| compound | symmetry | theory | unit-cell volume [Å³] | number of formula units Z |
|---|---|---|---|---|
| tetragonal Re$_{8}$V | I4/mmm | DFT (PBEsol) | 260.2 | 2 |